DFT results

When boron suboxide (space group R-3m) is calculated with MACE-MPA-0 (machine-learned potential), the unit cell volume (hexagonal axes) is 304.2 Å³ and the number of formula units Z is 6.

When SnPbSi4C3Ge3 (space group Cm) is calculated with DFT (r2SCAN), the unit cell volume is 416.5 Å³ and the number of atoms in the cell is 24.

When CsAlTe2 (space group I4/mcm) is calculated with hybrid DFT (HSE06), the unit cell volume is 610.6 Å³ and the number of atoms in the cell is 16.

We ran DFT (r2SCAN) on magnesium zirconate (space group Imma) and found that its unit cell volume is 236.6 Å³ and its number of atoms in the cell is 20.

When CrMn₂I₃Br₄ (space group C2/m) is calculated with r2SCAN+rVV10, the unit cell volume is 1264 Å³ and the number of atoms in the cell is 40.

When CoSc₂As (space group Amm2) is calculated with hybrid DFT (HSE06), the unit cell volume (Z = 2) is 137.7 Å³.

When InCdPSe (space group R3m) is calculated with PET-OMAD-S (machine-learned potential), the unit cell volume (hexagonal axes) is 320.2 Å³ and the number of atoms in the cell is 12.

We ran PET-MAD-S 1.6 (machine-learned potential) on GeSi₂ (space group P3m1) and found that its unit cell volume (12 atoms) is 251.6 Å³ and its volume per atom is 20.97 Å³.

We ran rev-vdW-DF2 on Pt₂SnSSe₅ (space group Cm) and found that its unit cell volume (18 atoms) is 399.2 Å³.

When ZnIr₄Sc₃ (space group P4/mmm) is calculated with DFT (r2SCAN), the unit cell volume is 126.1 Å³ and the number of formula units Z is 1.

When Hg3Te2Cl2 (space group I213) is calculated with DFT (PBEsol), the unit cell volume (28 atoms) is 812.5 Å³ and the volume per atom is 29.02 Å³.

We ran PET-OMat-S (machine-learned potential) on PtAgW₂ (space group Pmm2) and found that its unit cell volume (4 atoms) is 63.96 Å³.

When Y₃Sc₄N₇ (space group Cm) is calculated with DFT (PBEsol), the unit cell volume is 351.9 Å³ and the number of formula units Z is 2.

We ran MACE-MPA-0 (machine-learned potential) on TaMo5Ir6 (space group Pmm2) and found that its unit cell volume is 182.1 Å³ and its number of atoms in the cell is 12.

We ran B3LYP on TlAgSe2 (space group P-31m) and found that its unit cell volume is 1474 Å³ and its number of formula units Z is 6.

When Co₅RuMoTa (space group Pmm2) is calculated with SevenNet-0 (machine-learned potential), the unit cell volume (8 atoms) is 99.63 Å³.